Computed values

[r2SCAN+rVV10] monoclinic C6H5Cu2N5 (#14): electron density of states mass = 24 m_e, effective density of conduction states at 300 K = 3e+21 per cm³, distance to the next conduction band = 0.00 eV, hole mass = 4.0 m_e, hole density of states mass = 6.0 m_e, effective density of valence states at 300 K = 3.6e+20 per cm³
[r2SCAN+rVV10] triclinic C6H12O2 (#2): electron density of states mass = 9.2 m_e, effective density of conduction states at 300 K = 7e+20 per cm³, distance to the next conduction band = 0.08 eV, hole mass = 32 m_e, hole density of states mass = 18 m_e, effective density of valence states at 300 K = 1.9e+21 per cm³
[r2SCAN+rVV10] monoclinic PdSCl4 (#15): electron density of states mass = 2.4 m_e, effective density of conduction states at 300 K = 9.5e+19 per cm³, distance to the next conduction band = 0.00 eV, hole mass = 16 m_e, hole density of states mass = 9.5 m_e, effective density of valence states at 300 K = 7.3e+20 per cm³
[r2SCAN+rVV10] RbHoSe4 (P4/nbm): electron density of states mass = 2.1 m_e, effective density of conduction states at 300 K = 7.6e+19 per cm³, distance to the next conduction band = 0.31 eV, hole mass = 0.45 m_e, hole density of states mass = 1.1 m_e, effective density of valence states at 300 K = 2.8e+19 per cm³
[r2SCAN+rVV10] monoclinic Cs3Ba2USe6 (#12): electron density of states mass = 6.8 m_e, effective density of conduction states at 300 K = 4.4e+20 per cm³, distance to the next conduction band of its spin = 0.00 eV, hole density of states mass = 19 m_e, effective density of valence states at 300 K = 2.1e+21 per cm³, distance to the next valence band of its spin = 0.16 eV
[r2SCAN+rVV10] rhombohedral Na2InSbCl6 (#146): electron density of states mass = 8.1 m_e, effective density of conduction states at 300 K = 5.8e+20 per cm³, distance to the next conduction band = 0.00 eV, hole mass = 1.5 m_e, hole density of states mass = 1.4 m_e, effective density of valence states at 300 K = 4.3e+19 per cm³
[r2SCAN+rVV10] monoclinic C12H20N6O8S2Zn (#12): electron density of states mass = 4.0 m_e, effective density of conduction states at 300 K = 2e+20 per cm³, distance to the next conduction band = 0.14 eV, hole mass = 4.0 m_e, hole density of states mass = 6.0 m_e, effective density of valence states at 300 K = 3.7e+20 per cm³
[r2SCAN] tetragonal La3YbCu2O8 (#99): electron density of states mass = 1.5 m_e, effective density of conduction states at 300 K = 4.5e+19 per cm³, distance to the next conduction band of its spin = 0.18 eV, hole mass = 0.56 m_e, hole density of states mass = 1.5 m_e, effective density of valence states at 300 K = 4.8e+19 per cm³
[r2SCAN+rVV10] tetragonal CsTl2ZnCl5 (#140): electron density of states mass = 0.71 m_e, effective density of conduction states at 300 K = 1.5e+19 per cm³, distance to the next conduction band = 0.04 eV, hole mass = 1.3 m_e, hole density of states mass = 4.8 m_e, effective density of valence states at 300 K = 2.6e+20 per cm³
[r2SCAN] Na2CaPbF6 (R3): electron density of states mass = 1.0 m_e, effective density of conduction states at 300 K = 2.5e+19 per cm³, distance to the next conduction band = 1.66 eV, hole mass = 8.7 m_e, hole density of states mass = 16 m_e, effective density of valence states at 300 K = 1.7e+21 per cm³
[r2SCAN] trigonal La6MgGe2S14 (#143): electron density of states mass = 1.8 m_e, effective density of conduction states at 300 K = 6e+19 per cm³, distance to the next conduction band = 0.25 eV, hole mass = 0.82 m_e, hole density of states mass = 0.99 m_e, effective density of valence states at 300 K = 2.5e+19 per cm³
[r2SCAN+rVV10] orthorhombic Cs3PdO2 (#58): electron density of states mass = 6.9 m_e, effective density of conduction states at 300 K = 4.6e+20 per cm³, distance to the next conduction band of its spin = 0.00 eV, hole mass = 6.5 m_e, hole density of states mass = 8.4 m_e, effective density of valence states at 300 K = 6.1e+20 per cm³
[r2SCAN] monoclinic Sr2SnF8 (#8): electron density of states mass = 0.83 m_e, effective density of conduction states at 300 K = 1.9e+19 per cm³, distance to the next conduction band = 3.83 eV, hole mass = 11 m_e, hole density of states mass = 15 m_e, effective density of valence states at 300 K = 1.5e+21 per cm³
[r2SCAN+rVV10] monoclinic BaCe2Si2S8 (#9): electron density of states mass = 25 m_e, effective density of conduction states at 300 K = 3.2e+21 per cm³, distance to the next conduction band of its spin = 0.00 eV, distance to the conduction bottom of the other spin = 0.77 eV, hole density of states mass = 20 m_e, effective density of valence states at 300 K = 2.3e+21 per cm³
[r2SCAN+rVV10] rhombohedral HgSnSe (#160): electron density of states mass = 1.1 m_e, effective density of conduction states at 300 K = 3e+19 per cm³, distance to the next conduction band = 1.01 eV, hole mass = 0.77 m_e, hole density of states mass = 5.0 m_e, effective density of valence states at 300 K = 2.8e+20 per cm³
[r2SCAN+rVV10] monoclinic BaIrCl6 (#15): electron density of states mass = 15 m_e, effective density of conduction states at 300 K = 1.5e+21 per cm³, distance to the next conduction band of its spin = 0.00 eV, hole mass = 7.4 m_e, hole density of states mass = 5.6 m_e, effective density of valence states at 300 K = 3.3e+20 per cm³
[r2SCAN+rVV10] monoclinic Ti(SO4)2 (#12): electron density of states mass = 9.0 m_e, effective density of conduction states at 300 K = 6.8e+20 per cm³, distance to the next conduction band = 0.19 eV, hole mass = 9.0 m_e, hole density of states mass = 8.2 m_e, effective density of valence states at 300 K = 5.9e+20 per cm³
[r2SCAN+U] tetragonal Cs2V5O13 (#107): electron density of states mass = 5.0 m_e, effective density of conduction states at 300 K = 2.8e+20 per cm³, distance to the next conduction band of its spin = 0.09 eV, hole density of states mass = 16 m_e, effective density of valence states at 300 K = 1.7e+21 per cm³, distance to the next valence band of its spin = 1.82 eV
[r2SCAN] orthorhombic Y3AsO6 (#36): electron density of states mass = 2.7 m_e, effective density of conduction states at 300 K = 1.1e+20 per cm³, distance to the next conduction band = 0.59 eV, hole mass = 3.0 m_e, hole density of states mass = 7.2 m_e, effective density of valence states at 300 K = 4.9e+20 per cm³
[r2SCAN] tetragonal FrLaNb2O7 (#123): electron density of states mass = 1.4 m_e, effective density of conduction states at 300 K = 4e+19 per cm³, distance to the next conduction band = 0.04 eV, hole mass = 3.1 m_e, hole density of states mass = 5.9 m_e, effective density of valence states at 300 K = 3.6e+20 per cm³
[r2SCAN] orthorhombic CdCr2Se3S (#44): electron density of states mass = 0.55 m_e, effective density of conduction states at 300 K = 1e+19 per cm³, distance to the next conduction band of its spin = 0.08 eV, distance to the conduction bottom of the other spin = 0.09 eV, hole mass = 2.8 m_e, hole density of states mass = 3.3 m_e
[r2SCAN+rVV10] triclinic C20H20Br4I2N4 (#2): electron density of states mass = 3.6 m_e, effective density of conduction states at 300 K = 1.7e+20 per cm³, distance to the next conduction band = 0.55 eV, hole mass = 4.7 m_e, hole density of states mass = 5.7 m_e, effective density of valence states at 300 K = 3.4e+20 per cm³
[r2SCAN+rVV10] monoclinic Sr2CeHfAs4 (#10): electron density of states mass = 0.92 m_e, effective density of conduction states at 300 K = 2.2e+19 per cm³, distance to the next conduction band = 0.00 eV, hole mass = 0.69 m_e, hole density of states mass = 0.86 m_e, effective density of valence states at 300 K = 2e+19 per cm³
[r2SCAN+rVV10] monoclinic RbCuPuCl5 (#15): electron density of states mass = 6.7 m_e, effective density of conduction states at 300 K = 4.3e+20 per cm³, distance to the next conduction band of its spin = 0.00 eV, distance to the conduction bottom of the other spin = 1.69 eV, hole mass = 13 m_e, hole density of states mass = 8.1 m_e
[r2SCAN] Bi2MgHfO6 (P21/c): electron density of states mass = 0.79 m_e, effective density of conduction states at 300 K = 1.8e+19 per cm³, distance to the next conduction band = 0.06 eV, hole mass = 2.1 m_e, hole density of states mass = 5.8 m_e, effective density of valence states at 300 K = 3.5e+20 per cm³
[r2SCAN+rVV10] monoclinic CeBrCl3 (#12): electron density of states mass = 35 m_e, effective density of conduction states at 300 K = 5.1e+21 per cm³, distance to the next conduction band = 0.00 eV, hole mass = 1.3 m_e, hole density of states mass = 1.4 m_e, effective density of valence states at 300 K = 4.1e+19 per cm³
[r2SCAN] trigonal Tl3Ag(SeO4)2 (#164): electron density of states mass = 0.71 m_e, effective density of conduction states at 300 K = 1.5e+19 per cm³, distance to the next conduction band = 1.30 eV, hole mass = 7.1 m_e, hole density of states mass = 21 m_e, effective density of valence states at 300 K = 2.4e+21 per cm³
[r2SCAN+U+rVV10] monoclinic Fr2Mn3Cl8 (#12): electron density of states mass = 0.45 m_e, effective density of conduction states at 300 K = 7.7e+18 per cm³, distance to the next conduction band of its spin = 0.45 eV, hole mass = 18 m_e, hole density of states mass = 8.8 m_e, effective density of valence states at 300 K = 6.5e+20 per cm³
[r2SCAN+rVV10] orthorhombic RbMnAuTe2 (#67): electron density of states mass = 0.68 m_e, effective density of conduction states at 300 K = 1.4e+19 per cm³, distance to the next conduction band of its spin = 0.10 eV, hole mass = 0.94 m_e, hole density of states mass = 1.7 m_e, effective density of valence states at 300 K = 5.5e+19 per cm³
[r2SCAN+U] trigonal Mn3Nb6O11 (#164): electron density of states mass = 3.1 m_e, effective density of conduction states at 300 K = 1.4e+20 per cm³, distance to the next conduction band of its spin = 0.01 eV, hole mass = 2.7 m_e, hole density of states mass = 4.2 m_e, effective density of valence states at 300 K = 2.2e+20 per cm³
[r2SCAN] orthorhombic Fr2Al2As2O7 (#44): electron density of states mass = 1.5 m_e, effective density of conduction states at 300 K = 4.6e+19 per cm³, distance to the next conduction band = 0.99 eV, hole mass = 6.4 m_e, hole density of states mass = 13 m_e, effective density of valence states at 300 K = 1.2e+21 per cm³
[r2SCAN] Na2H2Se (C2/c): electron density of states mass = 0.55 m_e, effective density of conduction states at 300 K = 1e+19 per cm³, distance to the next conduction band = 1.59 eV, hole mass = 2.4 m_e, hole density of states mass = 6.1 m_e, effective density of valence states at 300 K = 3.8e+20 per cm³